BiIn3Br6 (P21/c)
functional: r²SCAN+rVV10
Br 4p electron count per atom (filled states): 5.3
occupied Br 4p band center relative to the valence band maximum: -2.80 eV

SbTeSe3 (P21/m)
functional: r²SCAN+rVV10
Sb 5s electron count per atom (filled states): 1.8
occupied Sb 5s band center relative to the Fermi level: -9.03 eV
Sb 5p electron count per atom (filled states): 2.5
Te 5s electron count per atom (filled states): 1.9
occupied Te 5s band center relative to the Fermi level: -11.58 eV
Te 5p electron count per atom (filled states): 3.6

monoclinic Ca2 Ir2 Mg3 (C2/m, no. 12)
functional: DFT-r2SCAN
Ir 5d electron count per atom (filled states): 8.8
occupied Ir 5d band center relative to the Fermi level: -1.98 eV

triclinic C₁₂H₃₈B₄N₂O₆ (P1̄, no. 2)
functional: r²SCAN+rVV10
O 2p electron count per atom (filled states): 4.4
occupied O 2p band center relative to the valence band maximum: -3.31 eV
N 2p electron count per atom (filled states): 4.2
occupied N 2p band center relative to the valence band maximum: -5.36 eV

Hg4MnTe5 (I-4)
functional: r²SCAN+rVV10
Hg 5d electron count per atom (filled states): 10
occupied Hg 5d band center relative to the valence band maximum: -6.92 eV
Mn 3d electron count per atom (filled states): 5.4
occupied Mn 3d band center relative to the valence band maximum: -3.16 eV
Te 5s electron count per atom (filled states): 1.9
occupied Te 5s band center relative to the valence band maximum: -11.21 eV

Na2UTiN4 (P2/m)
functional: DFT-r2SCAN
N 2p electron count per atom (filled states): 4.0
occupied N 2p band center relative to the valence band maximum: -2.60 eV

orthorhombic Cr1 Cu1 Ga1 O4 (C222₁, no. 20)
functional: r²SCAN+U
Cu 3d electron count per atom (filled states): 9.2
occupied Cu 3d band center relative to the valence band maximum: -3.66 eV
Ga 4s electron count per atom (filled states): 0.5
occupied Ga 4s band center relative to the valence band maximum: -6.61 eV
Ga 4p electron count per atom (filled states): 0.8
occupied Ga 4p band center relative to the valence band maximum: -4.61 eV

rhombohedral Mn1 Ni2 O24 P6 Ti3 (R3, no. 146)
functional: r²SCAN+U
Ni 3d electron count per atom (filled states): 8.2
occupied Ni 3d band center relative to the valence band maximum: -4.76 eV
Mn 3d electron count per atom (filled states): 5.2
occupied Mn 3d band center relative to the valence band maximum: -1.74 eV
Ti 3d electron count per atom (filled states): 1.9
occupied Ti 3d band center relative to the valence band maximum: -5.96 eV

tetragonal Ag1 Pd12 Sn3 (P4/mmm, no. 123)
functional: DFT-r2SCAN
Sn 5p electron count per atom (filled states): 2.4
occupied Sn 5p band center relative to the Fermi level: -4.23 eV

orthorhombic C3 Hg1 N3 O3 Rb1 (Pnma, no. 62)
functional: DFT-r2SCAN
Rb 4p electron count per atom (filled states): 6.0
occupied Rb 4p band center relative to the valence band maximum: -8.92 eV
Hg 5d electron count per atom (filled states): 9.8
occupied Hg 5d band center relative to the valence band maximum: -5.10 eV
C 2p electron count per atom (filled states): 1.8
occupied C 2p band center relative to the valence band maximum: -5.05 eV

orthorhombic O8 P2 Rb2 V1 (P2₁2₁2₁, no. 19)
functional: r²SCAN+U
O 2p electron count per atom (filled states): 5.0
occupied O 2p band center relative to the valence band maximum: -3.92 eV

CeFe4B4 (P42/n)
functional: DFT-r2SCAN
B 2p electron count per atom (filled states): 2.6
occupied B 2p band center relative to the Fermi level: -3.99 eV

orthorhombic Ge4 La2 Mn1 (Amm2, no. 38)
functional: DFT-r2SCAN
La 5d electron count per atom (filled states): 2.1
occupied La 5d band center relative to the Fermi level: -2.45 eV
La 4f electron count per atom (filled states): 0.2
occupied La 4f band center relative to the Fermi level: -1.53 eV
Mn 3d electron count per atom (filled states): 5.6
occupied Mn 3d band center relative to the Fermi level: -3.01 eV

Pt15CuZn4 (P4/mmm)
functional: DFT-r2SCAN
Pt 5d electron count per atom (filled states): 9.0
occupied Pt 5d band center relative to the Fermi level: -3.39 eV
Cu 3d electron count per atom (filled states): 9.7
occupied Cu 3d band center relative to the Fermi level: -2.45 eV
Zn 3d electron count per atom (filled states): 10
occupied Zn 3d band center relative to the Fermi level: -7.19 eV

Sr2Zn2In (C2/c)
functional: DFT-r2SCAN
Zn 3d electron count per atom (filled states): 10
occupied Zn 3d band center relative to the Fermi level: -7.33 eV
In 5s electron count per atom (filled states): 1.6
occupied In 5s band center relative to the Fermi level: -5.31 eV
In 5p electron count per atom (filled states): 3.6
occupied In 5p band center relative to the Fermi level: -1.62 eV

orthorhombic Au6 Pd5 Zn1 (Cmmm, no. 65)
functional: DFT-r2SCAN
Pd 4d electron count per atom (filled states): 9.5
occupied Pd 4d band center relative to the Fermi level: -2.22 eV
Au 5d electron count per atom (filled states): 9.7
occupied Au 5d band center relative to the Fermi level: -4.26 eV
Zn 3d electron count per atom (filled states): 10
occupied Zn 3d band center relative to the Fermi level: -7.43 eV

tetragonal B2 La3 N3 Rh2 (I4/mmm, no. 139)
functional: DFT-r2SCAN
B 2p electron count per atom (filled states): 2.0
occupied B 2p band center relative to the Fermi level: -4.57 eV
N 2p electron count per atom (filled states): 4.0
occupied N 2p band center relative to the Fermi level: -3.28 eV

tetragonal Ba2 O6 Pd1 Ru1 (I4/m, no. 87)
functional: DFT-r2SCAN
O 2p electron count per atom (filled states): 5.0
occupied O 2p band center relative to the Fermi level: -3.08 eV

Na2Cr2SbS6 (C2/m)
functional: DFT-r2SCAN
Cr 3d electron count per atom (filled states): 4.7
occupied Cr 3d band center relative to the valence band maximum: -2.69 eV
Sb 5s electron count per atom (filled states): 1.7
occupied Sb 5s band center relative to the valence band maximum: -9.13 eV
Sb 5p electron count per atom (filled states): 2.3
S 3p electron count per atom (filled states): 4.8

tetragonal Ba1 Ir1 Ni1 Si2 (I4̄m2, no. 119)
functional: DFT-r2SCAN
Ba 5p electron count per atom (filled states): 6.0
occupied Ba 5p band center relative to the Fermi level: -13.91 eV
Ni 3d electron count per atom (filled states): 8.9
occupied Ni 3d band center relative to the Fermi level: -2.54 eV
Ir 5d electron count per atom (filled states): 8.2
occupied Ir 5d band center relative to the Fermi level: -3.88 eV

tetragonal Co1 In1 Mn2 N1 (P4/mmm, no. 123)
functional: DFT-r2SCAN
In 5p electron count per atom (filled states): 2.6
occupied In 5p band center relative to the Fermi level: -3.34 eV
N 2p electron count per atom (filled states): 4.3
occupied N 2p band center relative to the Fermi level: -5.88 eV

tetragonal Ag6 Au1 Pd2 (P4₂/mnm, no. 136)
functional: DFT-r2SCAN
Pd 4d electron count per atom (filled states): 9.6
occupied Pd 4d band center relative to the Fermi level: -2.12 eV
Ag 4d electron count per atom (filled states): 9.9
occupied Ag 4d band center relative to the Fermi level: -4.61 eV
Au 5d electron count per atom (filled states): 9.8
occupied Au 5d band center relative to the Fermi level: -4.24 eV

Cs2EuF5 (C2/m)
functional: DFT-r2SCAN
F 2p electron count per atom (filled states): 5.6
occupied F 2p band center relative to the valence band maximum: -2.46 eV

tetragonal P2 Pd2 Rh5 Sc3 (I4/mmm, no. 139)
functional: DFT-r2SCAN
P 3p electron count per atom (filled states): 3.6
occupied P 3p band center relative to the Fermi level: -5.11 eV

orthorhombic Co1 Ga5 Ir6 (Immm, no. 71)
functional: DFT-r2SCAN
Ga 4p electron count per atom (filled states): 2.2
occupied Ga 4p band center relative to the Fermi level: -5.38 eV

trigonal Ge1 I2 La2 (P3̄m1, no. 164)
functional: r²SCAN+rVV10
La 5d electron count per atom (filled states): 1.9
La 4f electron count per atom (filled states): 0.2
occupied La 4f band center relative to the valence band maximum: -1.03 eV
Ge 4s electron count per atom (filled states): 1.4
occupied Ge 4s band center relative to the valence band maximum: -6.80 eV
Ge 4p electron count per atom (filled states): 3.3

orthorhombic Ce1 Fe1 O3 (Pnma, no. 62)
functional: r²SCAN+U
O 2p electron count per atom (filled states): 5.0
occupied O 2p band center relative to the valence band maximum: -4.46 eV

cubic Al1 Cs2 F6 Tl1 (Fm3̄m, no. 225)
functional: DFT-r2SCAN
Al 3p electron count per atom (filled states): 0.5
occupied Al 3p band center relative to the valence band maximum: -3.68 eV
F 2p electron count per atom (filled states): 5.7
occupied F 2p band center relative to the valence band maximum: -2.20 eV

monoclinic Pd1 Rh1 Sb4 (P2₁/c, no. 14)
functional: DFT-r2SCAN
Sb 5p electron count per atom (filled states): 3.2
occupied Sb 5p band center relative to the Fermi level: -2.89 eV

rhombohedral Cr1 Fe3 O24 P6 Sb2 (R3, no. 146)
functional: r²SCAN+U
Fe 3d electron count per atom (filled states): 5.6
occupied Fe 3d band center relative to the valence band maximum: -6.20 eV
Cr 3d electron count per atom (filled states): 4.0
occupied Cr 3d band center relative to the valence band maximum: -2.07 eV
Sb 5s electron count per atom (filled states): 1.8
occupied Sb 5s band center relative to the valence band maximum: -6.46 eV

NiRhPdGa (F-43m)
functional: DFT-r2SCAN
Ga 4s electron count per atom (filled states): 1.2
occupied Ga 4s band center relative to the Fermi level: -7.36 eV
Ga 4p electron count per atom (filled states): 2.2
occupied Ga 4p band center relative to the Fermi level: -4.10 eV

monoclinic Ba3 La2 Te6 Y1 (C2/m, no. 12)
functional: r²SCAN+rVV10
Ba 5p electron count per atom (filled states): 6.0
occupied Ba 5p band center relative to the Fermi level: -14.68 eV
La 5d electron count per atom (filled states): 2.2
La 4f electron count per atom (filled states): 0.2
occupied La 4f band center relative to the Fermi level: -2.51 eV
Y 4d electron count per atom (filled states): 2.0